- Fe<sub>2</sub>Pd<sub>3</sub>Pt<sub>3</sub> (R-3m, No. 166): DFT (r2SCAN) conventional cell volume (hexagonal axes, Z = 3) 349.0 Å³, volume per atom 14.54 Å³
- I-aurous bromide: r2SCAN+rVV10 unit cell volume (Z = 8) 441.1 Å³, volume per atom 27.57 Å³
- Pb (Fm-3m): DFT-LDA volume of the conventional unit cell (4 atoms) 115.3 Å³
- TiRh (Cmmm, No. 65): DFT (r2SCAN) cell volume (8 atoms) 117.7 Å³